DFT results

Ba2Au2Sn3 (Cmcm) was studied in DFT (r2SCAN), where its unscreened plasma energy of free electrons equals 3.04 eV, its least unscreened plasma energy over polarisations equals 2.55 eV, its lowest plasmon equals 10.76 eV, its sunlight absorbed by an opaque piece equals 48 %, its daylight through a 10 nm film equals 24 % and its width of hyperbolic range equals 0.00 eV.

Within DFT (r2SCAN), Al2 Nb1 V1 (I4/mmm) is found to have a unscreened plasma energy of free electrons of 4.30 eV, a least unscreened plasma energy over polarisations of 3.03 eV, a lowest plasmon of 16.91 eV, a plasmonic quality −ε1/ε2 at 633 nm of 0.24, a sunlight absorbed by an opaque piece of 38 % and a daylight through a 10 nm film of 27 %.

Co1 Ga1 Ge1 (P4/nmm) was studied in DFT (r2SCAN), where its unscreened plasma energy of free electrons equals 4.11 eV, its least unscreened plasma energy over polarisations equals 2.87 eV, its lowest plasmon equals 17.98 eV, its sunlight absorbed by an opaque piece equals 53 %, its daylight through a 10 nm film equals 29 % and its width of hyperbolic range equals 0.00 eV.

Within DFT (r2SCAN), In1 Pd5 Zn4 (P4/mmm) is found to have a unscreened plasma energy of free electrons of 6.50 eV, a least unscreened plasma energy over polarisations of 5.94 eV, a lowest plasmon of 11.94 eV, a plasmonic quality −ε1/ε2 at 633 nm of 1.2, a sunlight absorbed by an opaque piece of 29 % and a daylight through a 10 nm film of 48 %.

Ag1 Au1 Y2 (P4/mmm) was studied in DFT (r2SCAN), where its unscreened plasma energy of free electrons equals 5.08 eV, its least unscreened plasma energy over polarisations equals 4.89 eV, its lowest plasmon equals 11.66 eV, its plasmonic quality −ε1/ε2 at 633 nm equals 0.74, its sunlight absorbed by an opaque piece equals 38 % and its daylight through a 10 nm film equals 56 %.

Within DFT (r2SCAN), LaAg4 (I4/mmm) is found to have a unscreened plasma energy of free electrons of 4.84 eV, a least unscreened plasma energy over polarisations of 4.39 eV, a lowest plasmon of 9.46 eV, a plasmonic quality −ε1/ε2 at 633 nm of 1.2, a sunlight absorbed by an opaque piece of 35 % and a daylight through a 10 nm film of 45 %.

Ni6 Ta1 Zn5 (Cmmm) was studied in DFT (r2SCAN), where its unscreened plasma energy of free electrons equals 3.55 eV, its least unscreened plasma energy over polarisations equals 2.04 eV, its lowest plasmon equals 15.28 eV, its plasmonic quality −ε1/ε2 at 633 nm equals 0.12, its sunlight absorbed by an opaque piece equals 40 % and its daylight through a 10 nm film equals 18 %.

Ag2 Al1 Ca3 (P4/mmm) was studied in DFT (r2SCAN), where its unscreened plasma energy of free electrons equals 5.34 eV, its least unscreened plasma energy over polarisations equals 4.48 eV, its lowest plasmon equals 10.47 eV, its plasmonic quality −ε1/ε2 at 633 nm equals 0.75, its sunlight absorbed by an opaque piece equals 32 % and its daylight through a 10 nm film equals 46 %.